DFT results

At the DFT (r2SCAN) level, Cu2In2Se3S (C2) shows a vib. free energy (50 K) of 27 meV atom⁻¹, a vib. free energy (100 K) of 21 meV atom⁻¹, a vib. free energy (200 K) of -2 meV atom⁻¹, a vib. free energy (298 K) of -36 meV atom⁻¹, a vib. free energy (600 K) of -185 meV atom⁻¹ and a vib. free energy (1000 K) of -441 meV atom⁻¹.

At the DFT (r2SCAN) level, orthorhombic AgSe2Tm (P212121) shows a vib. free energy (50 K) of 19 meV atom⁻¹, a vib. free energy (100 K) of 12 meV atom⁻¹, a vib. free energy (200 K) of -17 meV atom⁻¹, a vib. free energy (298 K) of -58 meV atom⁻¹, a vib. free energy (600 K) of -226 meV atom⁻¹ and a vib. free energy (1000 K) of -509 meV atom⁻¹.

At the DFT (r2SCAN) level, tetragonal AlGaS4Zn (I-4) shows a vib. free energy (50 K) of 46 meV atom⁻¹, a vib. free energy (100 K) of 43 meV atom⁻¹, a vib. free energy (200 K) of 30 meV atom⁻¹, a vib. free energy (298 K) of 7 meV atom⁻¹, a vib. free energy (600 K) of -103 meV atom⁻¹ and a vib. free energy (1000 K) of -306 meV atom⁻¹.

According to DFT (r2SCAN), pyrochlore O7Ti2Y2 has a vib. free energy (50 K) of 64 meV atom⁻¹, a vib. free energy (100 K) of 62 meV atom⁻¹, a vib. free energy (200 K) of 52 meV atom⁻¹, a vib. free energy (298 K) of 34 meV atom⁻¹, a vib. free energy (600 K) of -56 meV atom⁻¹ and a vib. free energy (1000 K) of -232 meV atom⁻¹.

At the r2SCAN+rVV10 level, cubic AuCaSbSr (F-43m) shows a vib. free energy (50 K) of 15 meV atom⁻¹, a vib. free energy (100 K) of 6 meV atom⁻¹, a vib. free energy (200 K) of -27 meV atom⁻¹, a vib. free energy (298 K) of -72 meV atom⁻¹, a vib. free energy (600 K) of -255 meV atom⁻¹ and a vib. free energy (1000 K) of -557 meV atom⁻¹.

According to DFT (r2SCAN), DyBi2O4Br (P4/mmm) has a vib. free energy (50 K) of 46 meV atom⁻¹, a vib. free energy (100 K) of 43 meV atom⁻¹, a vib. free energy (200 K) of 27 meV atom⁻¹, a vib. free energy (298 K) of 1 meV atom⁻¹, a vib. free energy (600 K) of -116 meV atom⁻¹ and a vib. free energy (1000 K) of -328 meV atom⁻¹.

According to DFT (r2SCAN), monoclinic O6P2Rb2Sr (C2/m) has a vib. free energy (50 K) of 70 meV atom⁻¹, a vib. free energy (100 K) of 67 meV atom⁻¹, a vib. free energy (200 K) of 53 meV atom⁻¹, a vib. free energy (298 K) of 31 meV atom⁻¹, a vib. free energy (600 K) of -73 meV atom⁻¹ and a vib. free energy (1000 K) of -263 meV atom⁻¹.

According to DFT (r2SCAN), tetragonal Al8CaCu4 (I4/mmm) has a vib. free energy (50 K) of 41 meV atom⁻¹, a vib. free energy (100 K) of 39 meV atom⁻¹, a vib. free energy (200 K) of 26 meV atom⁻¹, a vib. free energy (298 K) of 3 meV atom⁻¹, a vib. free energy (600 K) of -108 meV atom⁻¹ and a vib. free energy (1000 K) of -315 meV atom⁻¹.

According to r2SCAN+rVV10, orthorhombic AgCaSeTe2Y (Cmcm) has a vib. free energy (50 K) of 20 meV atom⁻¹, a vib. free energy (100 K) of 13 meV atom⁻¹, a vib. free energy (200 K) of -14 meV atom⁻¹, a vib. free energy (298 K) of -54 meV atom⁻¹, a vib. free energy (600 K) of -218 meV atom⁻¹ and a vib. free energy (1000 K) of -496 meV atom⁻¹.

At the DFT (r2SCAN) level, B2 MnNi shows a vib. free energy (50 K) of 38 meV atom⁻¹, a vib. free energy (100 K) of 36 meV atom⁻¹, a vib. free energy (200 K) of 23 meV atom⁻¹, a vib. free energy (298 K) of 0.0 meV atom⁻¹, a vib. free energy (600 K) of -113 meV atom⁻¹ and a vib. free energy (1000 K) of -323 meV atom⁻¹.

According to DFT (r2SCAN), corundum-type Lu2S3 has a vib. free energy (50 K) of 33 meV atom⁻¹, a vib. free energy (100 K) of 29 meV atom⁻¹, a vib. free energy (200 K) of 10 meV atom⁻¹, a vib. free energy (298 K) of -19 meV atom⁻¹, a vib. free energy (600 K) of -151 meV atom⁻¹ and a vib. free energy (1000 K) of -385 meV atom⁻¹.

According to r2SCAN+U, epsilon-FeO(OH) (Pmn21) has a vib. free energy (50 K) of 130 meV atom⁻¹, a vib. free energy (100 K) of 130 meV atom⁻¹, a vib. free energy (200 K) of 125 meV atom⁻¹, a vib. free energy (298 K) of 114 meV atom⁻¹, a vib. free energy (600 K) of 53 meV atom⁻¹ and a vib. free energy (1000 K) of -77 meV atom⁻¹.

According to DFT (r2SCAN), monoclinic Bi2O3 (P21/c) has a vib. free energy (50 K) of 47 meV atom⁻¹, a vib. free energy (100 K) of 43 meV atom⁻¹, a vib. free energy (200 K) of 26 meV atom⁻¹, a vib. free energy (298 K) of -1 meV atom⁻¹, a vib. free energy (600 K) of -120 meV atom⁻¹ and a vib. free energy (1000 K) of -336 meV atom⁻¹.

According to r2SCAN+rVV10, Sb4Se3 (R-3m) has a vib. free energy (50 K) of 18 meV atom⁻¹, a vib. free energy (100 K) of 10 meV atom⁻¹, a vib. free energy (200 K) of -20 meV atom⁻¹, a vib. free energy (298 K) of -61 meV atom⁻¹, a vib. free energy (600 K) of -233 meV atom⁻¹ and a vib. free energy (1000 K) of -522 meV atom⁻¹.

At the DFT (r2SCAN) level, monoclinic Bi2O6Te (P21/c) shows a vib. free energy (50 K) of 62 meV atom⁻¹, a vib. free energy (100 K) of 59 meV atom⁻¹, a vib. free energy (200 K) of 46 meV atom⁻¹, a vib. free energy (298 K) of 26 meV atom⁻¹, a vib. free energy (600 K) of -73 meV atom⁻¹ and a vib. free energy (1000 K) of -260 meV atom⁻¹.

At the DFT (r2SCAN) level, triclinic HfO4Ti (P-1) shows a vib. free energy (50 K) of 71 meV atom⁻¹, a vib. free energy (100 K) of 70 meV atom⁻¹, a vib. free energy (200 K) of 63 meV atom⁻¹, a vib. free energy (298 K) of 48 meV atom⁻¹, a vib. free energy (600 K) of -32 meV atom⁻¹ and a vib. free energy (1000 K) of -193 meV atom⁻¹.

According to DFT (r2SCAN), tetragonal AlCuMg30O32 (P4/mmm) has a vib. free energy (50 K) of 74 meV atom⁻¹, a vib. free energy (100 K) of 73 meV atom⁻¹, a vib. free energy (200 K) of 69 meV atom⁻¹, a vib. free energy (298 K) of 58 meV atom⁻¹, a vib. free energy (600 K) of -11 meV atom⁻¹ and a vib. free energy (1000 K) of -156 meV atom⁻¹.

At the DFT (r2SCAN) level, triclinic Ga2MnS3Se (P1) shows a vib. free energy (50 K) of 38 meV atom⁻¹, a vib. free energy (100 K) of 34 meV atom⁻¹, a vib. free energy (200 K) of 17 meV atom⁻¹, a vib. free energy (600 K) of -134 meV atom⁻¹ and a vib. free energy (1000 K) of -357 meV atom⁻¹.

According to DFT (r2SCAN), orthorhombic IrSSb (Pca21) has a vib. free energy (50 K) of 39 meV atom⁻¹, a vib. free energy (100 K) of 37 meV atom⁻¹, a vib. free energy (200 K) of 23 meV atom⁻¹, a vib. free energy (298 K) of -2 meV atom⁻¹, a vib. free energy (600 K) of -118 meV atom⁻¹ and a vib. free energy (1000 K) of -331 meV atom⁻¹.

According to DFT (r2SCAN), orthorhombic ClCuHgSe (Pbam) has a vib. free energy (50 K) of 21 meV atom⁻¹, a vib. free energy (100 K) of 13 meV atom⁻¹, a vib. free energy (200 K) of -17 meV atom⁻¹, a vib. free energy (298 K) of -58 meV atom⁻¹, a vib. free energy (600 K) of -227 meV atom⁻¹ and a vib. free energy (1000 K) of -511 meV atom⁻¹.

According to DFT (r2SCAN), orthorhombic O5Pr2Ti (Pnma) has a vib. free energy (50 K) of 62 meV atom⁻¹, a vib. free energy (100 K) of 60 meV atom⁻¹, a vib. free energy (200 K) of 50 meV atom⁻¹, a vib. free energy (298 K) of 32 meV atom⁻¹, a vib. free energy (600 K) of -59 meV atom⁻¹ and a vib. free energy (1000 K) of -236 meV atom⁻¹.

According to DFT (r2SCAN), trigonal In4O9Sc2 (P-3c1) has a vib. free energy (50 K) of 62 meV atom⁻¹, a vib. free energy (100 K) of 61 meV atom⁻¹, a vib. free energy (200 K) of 53 meV atom⁻¹, a vib. free energy (298 K) of 36 meV atom⁻¹, a vib. free energy (600 K) of -50 meV atom⁻¹ and a vib. free energy (1000 K) of -222 meV atom⁻¹.

According to DFT (r2SCAN), stannite CuGaSe4Zn2 has a vib. free energy (50 K) of 28 meV atom⁻¹, a vib. free energy (100 K) of 23 meV atom⁻¹, a vib. free energy (200 K) of 2 meV atom⁻¹, a vib. free energy (298 K) of -30 meV atom⁻¹, a vib. free energy (600 K) of -172 meV atom⁻¹ and a vib. free energy (1000 K) of -420 meV atom⁻¹.

At the DFT (r2SCAN) level, orthorhombic AuCaIn (Pnma) shows a vib. free energy (50 K) of 19 meV atom⁻¹, a vib. free energy (100 K) of 12 meV atom⁻¹, a vib. free energy (200 K) of -16 meV atom⁻¹, a vib. free energy (298 K) of -56 meV atom⁻¹, a vib. free energy (600 K) of -222 meV atom⁻¹ and a vib. free energy (1000 K) of -503 meV atom⁻¹.

According to r2SCAN+U, LiNbO3-type FeO3Sc (R3c) has a vib. free energy (50 K) of 67 meV atom⁻¹, a vib. free energy (100 K) of 67 meV atom⁻¹, a vib. free energy (200 K) of 60 meV atom⁻¹, a vib. free energy (298 K) of 46 meV atom⁻¹, a vib. free energy (600 K) of -32 meV atom⁻¹ and a vib. free energy (1000 K) of -192 meV atom⁻¹.

At the r2SCAN+rVV10 level, cubic AlGa7Sb8 (F-43m) shows a vib. free energy (50 K) of 28 meV atom⁻¹, a vib. free energy (100 K) of 23 meV atom⁻¹, a vib. free energy (200 K) of 0.0 meV atom⁻¹, a vib. free energy (298 K) of -33 meV atom⁻¹, a vib. free energy (600 K) of -178 meV atom⁻¹ and a vib. free energy (1000 K) of -431 meV atom⁻¹.

According to r2SCAN+U, monoclinic Ca5O6V (C2/m) has a vib. free energy (50 K) of 57 meV atom⁻¹, a vib. free energy (100 K) of 56 meV atom⁻¹, a vib. free energy (200 K) of 48 meV atom⁻¹, a vib. free energy (298 K) of 32 meV atom⁻¹, a vib. free energy (600 K) of -55 meV atom⁻¹ and a vib. free energy (1000 K) of -228 meV atom⁻¹.

At the DFT (r2SCAN) level, tetragonal As4BeSn2Zn (I-42m) shows a vib. free energy (50 K) of 36 meV atom⁻¹, a vib. free energy (100 K) of 32 meV atom⁻¹, a vib. free energy (200 K) of 13 meV atom⁻¹, a vib. free energy (298 K) of -15 meV atom⁻¹, a vib. free energy (600 K) of -145 meV atom⁻¹ and a vib. free energy (1000 K) of -376 meV atom⁻¹.

According to DFT (r2SCAN), MgHgO2 (R-3m) has a vib. free energy (50 K) of 59 meV atom⁻¹, a vib. free energy (100 K) of 57 meV atom⁻¹, a vib. free energy (200 K) of 45 meV atom⁻¹, a vib. free energy (298 K) of 25 meV atom⁻¹, a vib. free energy (600 K) of -73 meV atom⁻¹ and a vib. free energy (1000 K) of -259 meV atom⁻¹.

At the DFT (r2SCAN) level, cubic AlCr4S8 (F-43m) shows a vib. free energy (50 K) of 45 meV atom⁻¹, a vib. free energy (100 K) of 42 meV atom⁻¹, a vib. free energy (200 K) of 30 meV atom⁻¹, a vib. free energy (298 K) of 7 meV atom⁻¹, a vib. free energy (600 K) of -102 meV atom⁻¹ and a vib. free energy (1000 K) of -304 meV atom⁻¹.

At the r2SCAN+U level, cubic CsF6Ni2 (Fd-3m) shows a vib. free energy (50 K) of 45 meV atom⁻¹, a vib. free energy (100 K) of 42 meV atom⁻¹, a vib. free energy (200 K) of 27 meV atom⁻¹, a vib. free energy (298 K) of 3 meV atom⁻¹, a vib. free energy (600 K) of -112 meV atom⁻¹ and a vib. free energy (1000 K) of -322 meV atom⁻¹.

At the DFT (r2SCAN) level, Ba3YIrO6 (R-3c) shows a vib. free energy (50 K) of 49 meV atom⁻¹, a vib. free energy (100 K) of 47 meV atom⁻¹, a vib. free energy (200 K) of 34 meV atom⁻¹, a vib. free energy (298 K) of 11 meV atom⁻¹, a vib. free energy (600 K) of -96 meV atom⁻¹ and a vib. free energy (1000 K) of -296 meV atom⁻¹.